r2SCAN meta-GGA gives Ru2GeO (R3m) a unit cell volume (hexagonal axes) of 158.6 Å³, a number of formula units Z of 3 and a volume per atom of 13.22 Å³.
r2SCAN meta-GGA predicts that Ir3Cu5 (P4132) has a unit cell volume (32 atoms) of 406.7 Å³ and a volume per atom of 12.71 Å³.
GGA-PBEsol gives titanium niobium oxide (TiNbO₄) (I4̄m2, no. 119) a unit cell volume of 145.7 Å³ and a number of atoms in the cell of 12.
HSE06+D3 gives C₅H₄N₂O₃S₂ (P1̄, no. 2) a unit cell volume of 356.8 Å³ and a number of atoms in the cell of 32.
r2SCAN meta-GGA predicts that dysprosium orthotantalate (P2/c, no. 13) (remark: not the ground state) has a unit cell volume of 148.1 Å³ and a number of atoms in the cell of 12.
r²SCAN+rVV10 predicts that the Zr-Cu-Sn compound Zr₆CuSn₂ (I4/mcm, no. 140) has a unit cell volume of 776.2 Å³, a number of atoms in the cell of 36 and a volume per atom of 21.56 Å³.
GGA-PBEsol gives Cd₂GeSn₃Se₆ (C2/m, no. 12) a unit cell volume of 580.2 Å³ and a number of formula units Z of 2.
GGA-PBEsol predicts that LuPd2Sb (Fm-3m) has a unit cell volume (Z = 4) of 293.2 Å³.